[r2SCAN] Al11 Ga1 Mg17(110) surface in Cm, top layer 2 Mg, then 2 Al: work function = 3.78 eV
[r2SCAN] ZnMnSeS in R3m, at 300 K: phonon frequency below which 50% of the heat is carried for a grain size of 100 nm = 62 cm^-1, phonon frequency below which 90% of the heat is carried for a grain size of 100 nm = 132 cm^-1
[HSE06] Cu1 Ga1 Mg4 in I422: V/N = 19.3 Å^3/atom
[r2SCAN+rVV10 with HSE06 band edges] P4/mmm FePt(100) on P42/nmc HfO2(001), fit 2 (remark: this method failed a lab check: a barrier's change between two metals on one substrate): n-type barrier height = 1.68 eV, p-type barrier height = 4.63 eV
[r2SCAN] Bi1 Ca2 Nb1 O6 in Cmc2₁: optical permittivity ε_opt = 3.80, ionic permittivity = 8.49, index of refraction (n) = 1.95, birefringence Δn = 0.146, reflectance R (hν < Eg) = 0.104, electronic polarisability = 17.7 Å³ per formula unit
[r2SCAN] In1 Pd2 Zn2 in P4/mbm: magnitude of e²qQ/h at the Zn site = 9.10 MHz, highest-frequency Zn NQR line = 2.43 MHz, electric field gradient Vzz at In = 17.8 ×10²¹ V/m², EFG asymmetry parameter η at the In site = 0.00, magnitude of e²qQ/h at the In site = 333 MHz, highest-frequency In NQR line = 55.4 MHz
[r2SCAN] Ca1 Cu1 La1 Si3 in Fmmm: volume-specific absorption cross-section σ_abs/V of a small sphere in H₂O (400–700 nm) = 12 μm²/μm³, volume-specific absorption cross-section σ_abs/V of a small sphere in H₂O (700–1350 nm) = 6.6 μm²/μm³
[r2SCAN] Pd2O2F3 in C2/c: bulk elastic modulus = 117 GPa
[r2SCAN+SOC] As2 Ge3 P1 in C2/m, n-type carriers (remark: The undoped crystal's own electrons and holes change the coefficient by 10 μV/K or more up to 10¹⁸ per cm³ at 600 K and up to 10¹⁹ at 900 K, and the second set's often at heavier doping and lower temperature too. Those values hang on the gap, and on giving electrons and holes the same relaxation time. r2SCAN usually makes a gap too narrow. HSE06 gives these bands a gap of 0.98 eV): thermoelectric power (TEP) at 600 K with doping of 1e+18 per cubic centimetre = -607 μV K⁻¹, thermoelectric power (TEP) at 600 K with doping of 1e+19 per cubic centimetre = -426 μV K⁻¹, thermoelectric power (TEP) at 600 K with doping of 1e+20 per cubic centimetre = -240 μV K⁻¹, thermoelectric power (TEP) at 600 K with doping of 1e+21 per cubic centimetre = -99 μV K⁻¹
[r2SCAN+rVV10 shifted to the HSE06 gap] Bi3 Ca5 H1 in P6₃/mcm: long-wavelength refractive index = 3.35, optical permittivity ε_opt = 11.2, refractive index at 589 nm = 4.25, optical birefringence (λ → ∞) = 0.135, birefringence at 589 nm = 0.056, E_onset (direct absorption, α = 1/μm) = 1.17 eV
[r2SCAN] C1 Cr1 Fe1 Sc2 Si2 in Cm: electric field gradient Vzz at Cr = -3.42 ×10²¹ V/m², EFG asymmetry parameter η at the Cr site = 0.23, magnitude of e²qQ/h at the Cr site = 12.4 MHz, highest-frequency Cr NQR line = 6.26 MHz, electric field gradient Vzz at Fe = -3.33 ×10²¹ V/m², EFG asymmetry parameter η at the Fe site = 0.22
[r2SCAN] F8 Na3 Rb3 Zn1 in R-3m: average Rb Bader charge = 0.88 e, average Na Bader charge = 0.90 e, average Zn Bader charge = 1.48 e, average F Bader charge = -0.86 e
[r2SCAN+D3(BJ)] S in P3221, +0.75% uniaxial strain along [0001]: lowest Γ-point phonon frequency excluding acoustic modes (imaginary reported as negative) = 22.17 cm^-1
[r2SCAN] Al4 As4 In1 N1 in R3m: enthalpy of formation = -0.46 eV atom⁻¹
[r2SCAN+rVV10] Cl8 Ru1 Zn2 in P-1: computed smallest direct gap = 0.53 eV
[r2SCAN with HSE06 band edges] La2TiO5 in Pnma, interstitial La, in the growth that favours it most (remark: further charges may be stable): formation energy at the VBM for charge state +3 = -9.10 eV, formation energy at the VBM for charge state +2 = -5.28 eV, formation energy at the VBM for charge state +1 = -1.33 eV